DFT results

Hf2Ni3CuGa2 (space group P3m1), -0.75% uniaxial strain along [0001] by PET-OMat-S (machine-learned potential) -> ΔE vs. the undeformed cell 0.464 meV atom⁻¹, σ (uniaxial, tension positive) -1.373 GPa
monoclinic RuCo2Ni (space group #8), +4.5% (010) biaxial strain by PBEsol (remark: doubtful) -> ΔE vs. the undeformed cell 55.73 meV atom⁻¹